First-principles data

C10H9NO6Zn (P-1) by r2SCAN+rVV10 => electrons per atom (filled shells, C 2p) 2.5, band centre from the valence band top (filled shells, C 2p) -4.68 eV, electrons per atom (filled shells, O 2p) 4.8, band centre from the valence band top (filled shells, O 2p) -3.00 eV
RhCr (Cmmm) by r²SCAN => electrons per atom (filled shells, Cr 3d) 4.9, band centre from the Fermi level (filled shells, Cr 3d) -2.11 eV, electrons per atom (filled shells, Rh 4d) 8.3, band centre from the Fermi level (filled shells, Rh 4d) -2.96 eV
AuCuLa2 (P2_1/m) by r²SCAN => electrons per atom (filled shells, Au 5d) 9.5, band centre from the Fermi level (filled shells, Au 5d) -5.17 eV
Pd2AsTe (P21/c) by r²SCAN => electrons per atom (filled shells, Pd 4d) 9.2, band centre from the Fermi level (filled shells, Pd 4d) -3.49 eV, electrons per atom (filled shells, As 4s) 1.7, band centre from the Fermi level (filled shells, As 4s) -11.38 eV, electrons per atom (filled shells, As 4p) 3.4, band centre from the Fermi level (filled shells, As 4p) -4.16 eV
SnCo2La2 (C2/c) by r²SCAN => electrons per atom (filled shells, La 5d) 2.3, band centre from the Fermi level (filled shells, La 5d) -1.93 eV, electrons per atom (filled shells, La 4f) 0.2, band centre from the Fermi level (filled shells, La 4f) -1.30 eV, electrons per atom (filled shells, Co 3d) 7.8, band centre from the Fermi level (filled shells, Co 3d) -2.02 eV
K2CoN2O4Cl2 (P-1) by r2SCAN+U => electrons per atom (filled shells, K 3p) 6.0, band centre from the valence band top (filled shells, K 3p) -12.36 eV, electrons per atom (filled shells, Co 3d) 7.2, band centre from the valence band top (filled shells, Co 3d) -3.14 eV, electrons per atom (filled shells, N 2p) 2.5, band centre from the valence band top (filled shells, N 2p) -7.17 eV
Al2Ag5 (C2/c) by r²SCAN => electrons per atom (filled shells, Ag 4d) 9.8, band centre from the Fermi level (filled shells, Ag 4d) -5.31 eV, electrons per atom (filled shells, Al 3p) 2.6, band centre from the Fermi level (filled shells, Al 3p) -3.63 eV
NbTiCu6Te8 (P-4m2) by r2SCAN+rVV10 => electrons per atom (filled shells, Te 5s) 1.8, band centre from the Fermi level (filled shells, Te 5s) -11.08 eV, electrons per atom (filled shells, Te 5p) 4.5, band centre from the Fermi level (filled shells, Te 5p) -2.65 eV
WGd3O6Cl3 (P6_3/m) by r²SCAN => electrons per atom (filled shells, Gd 5d) 1.1, band centre from the valence band top (filled shells, Gd 5d) -2.81 eV, electrons per atom (filled shells, Gd 4f) 7.1, band centre from the valence band top (filled shells, Gd 4f) -2.96 eV, electrons per atom (filled shells, W 5d) 3.0, band centre from the valence band top (filled shells, W 5d) -4.58 eV
BiTl2CsBr6 (R3) by r2SCAN+rVV10 => electrons per atom (filled shells, Cs 5p) 6.0, band centre from the valence band top (filled shells, Cs 5p) -7.14 eV, electrons per atom (filled shells, Tl 6s) 2.0, band centre from the valence band top (filled shells, Tl 6s) -3.39 eV, electrons per atom (filled shells, Tl 6p) 0.8, electrons per atom (filled shells, Bi 6s) 2.0
langasite-type TaGa3Ba3Si2O14 by r²SCAN => electrons per atom (filled shells, Ba 5p) 5.9, band centre from the valence band top (filled shells, Ba 5p) -9.86 eV, electrons per atom (filled shells, Ga 4s) 0.5, band centre from the valence band top (filled shells, Ga 4s) -5.70 eV, electrons per atom (filled shells, Ga 4p) 0.8, band centre from the valence band top (filled shells, Ga 4p) -3.39 eV
MoSCl3 (C2/c) by r2SCAN+U+rVV10 => electrons per atom (filled shells, Mo 4d) 4.6, electrons per atom (filled shells, S 3p) 4.0, band centre from the valence band top (filled shells, S 3p) -3.69 eV, electrons per atom (filled shells, Cl 3p) 5.4, band centre from the valence band top (filled shells, Cl 3p) -2.36 eV